We ran PET-MAD, anharmonic (SCPH), on a structure that the potential relaxed and DFT didn't on Pd4BiSb12 (Im-3, #204) (temperature: 30) and found that its vibrational entropy at 30 K by SCPH in a learned potential is 88 J/(mol K) and its temperature from which it is stable by SCPH in a learned potential is 60 K.